{"formula": "MgAu2Ga", "sg": "P63/mmc", "xc": "PBEsol+SOC", "electron-phonon coupling strength": 0.29, "Σλ_ν/λ for the three lowest phonon branches (ν = 1–3) [%]": 20, "superconducting transition temperature [K]": 0.00, "superconducting critical temperature Tc (anisotropic calculation) [K]": 0.00, "electronic specific heat coefficient γ including electron-phonon enhancement [mJ/(K² mol of formula units)]": 2.7, "density of states at the Fermi level for both spins [per eV per atom]": 0.22}
{"formula": "NiIrZn2", "sg": "P4/mmm", "xc": "r2SCAN meta-GGA", "electron-phonon coupling strength": 0.11, "Σλ_ν/λ for the three lowest phonon branches (ν = 1–3) [%]": 54, "superconducting transition temperature [K]": 0.00, "superconducting critical temperature Tc (anisotropic calculation) [K]": 0.00, "electronic specific heat coefficient γ including electron-phonon enhancement [mJ/(K² mol of formula units)]": 2.9, "density of states at the Fermi level for both spins [per eV per atom]": 0.28}
{"formula": "Pd3Bi2S2", "sg": "I213", "xc": "r2SCAN meta-GGA", "electron-phonon coupling strength": 0.38, "Σλ_ν/λ for the three lowest phonon branches (ν = 1–3) [%]": 20, "superconducting transition temperature [K]": 0.00, "superconducting critical temperature Tc (anisotropic calculation) [K]": 0.00, "electronic specific heat coefficient γ including electron-phonon enhancement [mJ/(K² mol of formula units)]": 5.0, "density of states at the Fermi level for both spins [per eV per atom]": 0.22}
{"formula": "Ni2AuGe4", "sg": "R-3m", "xc": "PBEsol+SOC", "electron-phonon coupling strength": 0.39, "Σλ_ν/λ for the three lowest phonon branches (ν = 1–3) [%]": 30, "superconducting transition temperature [K]": 0.16, "superconducting critical temperature Tc (anisotropic calculation) [K]": 0.39, "McMillan Tc [K]": 0.20, "Allen-Dynes superconducting critical temperature [K]": 0.20}
{"formula": "HoNi2Si2", "sg": "I4/mmm", "xc": "r2SCAN meta-GGA", "electron-phonon coupling strength": 0.43, "Σλ_ν/λ for the three lowest phonon branches (ν = 1–3) [%]": 24, "superconducting Tc without 4f moments [K]": 0.65, "superconducting transition temperature from an anisotropic calculation without 4f moments [K]": 0.88, "McMillan Tc neglecting 4f magnetic moments [K]": 0.77, "Allen-Dynes superconducting critical temperature in the absence of 4f moments [K]": 0.78}
{"formula": "A-site-ordered perovskite CaMn3V4O12", "xc": "DFT (PBEsol)", "minority-spin electron-phonon coupling constant λ": 0.13, "minority-spin transport electron-phonon coupling constant": 0.14}
{"formula": "L21 ScAg2In", "xc": "r2SCAN meta-GGA", "electron-phonon coupling strength": 0.34, "Σλ_ν/λ for the three lowest phonon branches (ν = 1–3) [%]": 51, "superconducting transition temperature [K]": 0.00, "superconducting critical temperature Tc (anisotropic calculation) [K]": 0.00, "electronic specific heat coefficient γ including electron-phonon enhancement [mJ/(K² mol of formula units)]": 5.1, "density of states at the Fermi level for both spins [per eV per atom]": 0.41}
{"formula": "Co3NiPt4", "sg": "I4/mmm", "xc": "DFT (PBEsol)", "minority-spin electron-phonon coupling constant λ": 0.46, "minority-spin transport electron-phonon coupling constant": 0.50}
{"formula": "SrMg2Pt", "sg": "Cmcm", "xc": "r2SCAN meta-GGA", "electron-phonon coupling strength": 0.38, "Σλ_ν/λ for the three lowest phonon branches (ν = 1–3) [%]": 31, "superconducting transition temperature [K]": 0.12, "superconducting critical temperature Tc (anisotropic calculation) [K]": 0.21, "McMillan Tc [K]": 0.15, "Allen-Dynes superconducting critical temperature [K]": 0.16}
{"formula": "Sc3Mg4Al", "sg": "Immm", "xc": "r2SCAN meta-GGA", "electron-phonon coupling strength": 0.26, "Σλ_ν/λ for the three lowest phonon branches (ν = 1–3) [%]": 30, "superconducting transition temperature [K]": 0.00, "superconducting critical temperature Tc (anisotropic calculation) [K]": 0.00, "electronic specific heat coefficient γ including electron-phonon enhancement [mJ/(K² mol of formula units)]": 16, "density of states at the Fermi level for both spins [per eV per atom]": 0.68}
{"formula": "Ta5Se2", "sg": "I4/mmm", "xc": "r2SCAN meta-GGA", "electron-phonon coupling strength": 0.87, "Σλ_ν/λ for the three lowest phonon branches (ν = 1–3) [%]": 40, "superconducting transition temperature [K]": 5.6, "superconducting critical temperature Tc (anisotropic calculation) [K]": 7.1, "McMillan Tc [K]": 5.9, "Allen-Dynes superconducting critical temperature [K]": 6.1}
{"formula": "SrRu2P2", "sg": "I4/mmm", "xc": "r2SCAN meta-GGA", "electron-phonon coupling strength": 0.29, "Σλ_ν/λ for the three lowest phonon branches (ν = 1–3) [%]": 44, "superconducting transition temperature [K]": 0.00, "superconducting critical temperature Tc (anisotropic calculation) [K]": 0.00, "electronic specific heat coefficient γ including electron-phonon enhancement [mJ/(K² mol of formula units)]": 4.7, "density of states at the Fermi level for both spins [per eV per atom]": 0.31}
{"formula": "TbIr3B2", "sg": "P6/mmm", "xc": "r2SCAN meta-GGA", "electron-phonon coupling strength": 0.95, "Σλ_ν/λ for the three lowest phonon branches (ν = 1–3) [%]": 63, "superconducting Tc without 4f moments [K]": 5.6, "superconducting transition temperature from an anisotropic calculation without 4f moments [K]": 6.8, "McMillan Tc neglecting 4f magnetic moments [K]": 6.1, "Allen-Dynes superconducting critical temperature in the absence of 4f moments [K]": 6.5}
{"formula": "AlB2-type BaGa2", "sg": "P6/mmm", "xc": "r2SCAN meta-GGA", "electron-phonon coupling strength": 0.50, "Σλ_ν/λ for the three lowest phonon branches (ν = 1–3) [%]": 53, "superconducting transition temperature [K]": 0.79, "superconducting critical temperature Tc (anisotropic calculation) [K]": 1.0, "McMillan Tc [K]": 0.91, "Allen-Dynes superconducting critical temperature [K]": 0.93}